Simulation summary

With r²SCAN+rVV10, we obtain for MgSe<sub>2</sub>O<sub>5</sub> (magnesium diselenite) (space group Pbcn, no. 60) a unit-cell volume of 420.8 Å³ and a number of formula units Z of 4.
With GGA-PBEsol, we obtain for Na2LiMnF6 (space group Fm-3m) a volume of the unit cell of 461.6 Å³ and a number of formula units Z of 4.